DFT results

| Formula | Space group | Method | Result |
|---|---|---|---|
| Mo$_{4}$W$_{5}$ | P$\bar{3}$m1, no. 164 | PET-OMat-S (machine-learned potential) | unit-cell volume 144.0 Å³; number of formula units Z 1 |
| Pr$_{3}$InO | Pm$\bar{3}$m, no. 221 | r²SCAN | cell volume (Z = 1) 126.2 Å³ |
| LiTm$_{2}$Mg$_{2}$Re | P4/mmm, no. 123 | r²SCAN | cell volume (Z = 1) 134.3 Å³ |
| Hf2Ti2Al3 | Cmmm | GGA-PBEsol | cell volume V 242.2 Å³; number of formula units Z 2 |